According to LAK, rhombohedral Nb3Ta2N5 [#166] has a unit-cell volume (hexagonal axes) of 331.0 Å³, a number of formula units Z of 3 and a volume per atom of 11.03 Å³.

At the DFT (r2SCAN) level, monoclinic FeCuLiS2 [#11] shows a cell volume (10 atoms) of 156.0 Å³.

According to r²SCAN+SOC, cubic Ag2TiZn [#225] has a volume of the conventional unit cell (16 atoms) of 257.0 Å³ and a volume per atom of 16.06 Å³.

At the MACE-MPA-0 (machine-learned potential) level, orthorhombic ZnNi2Sc2 [#71] shows a conventional cell volume of 161.1 Å³, a number of formula units Z of 2 and a volume per atom of 16.11 Å³.

According to DFT (r2SCAN), rhombohedral SnP2S6 [#146] has a unit cell volume (hexagonal axes) of 647.5 Å³, a number of atoms in the cell of 27 and a volume per atom of 23.98 Å³.

At the BEEF-vdW level, tetragonal RhIr3 [#123] shows a unit cell volume (Z = 1) of 58.18 Å³.

According to DFT (r2SCAN), Ba3MgAu [C2/m] has a unit cell volume of 900.2 Å³ and a number of formula units Z of 4.

At the DFT (PBEsol) level, cubic CuPt7 [#225] shows a volume of the conventional unit cell (32 atoms) of 467.3 Å³.

According to DFT (PBEsol), In3Al3P2As4 [P3m1] has a volume of the unit cell (12 atoms) of 294.7 Å³.

At the DFT (PBE) level, chalcostibite CuSbS2 [Pnma] shows a conventional cell volume of 340.7 Å³, a number of formula units Z of 4 and a volume per atom of 21.30 Å³.

At the DFT (PBEsol) level, CaTlScN2 [R3m] shows a volume of the unit cell (hexagonal axes, Z = 3) of 233.1 Å³.

According to r²SCAN+rVV10, Tl3Pm2YSe6 [C2/m] has a unit cell volume of 707.5 Å³ and a number of formula units Z of 2.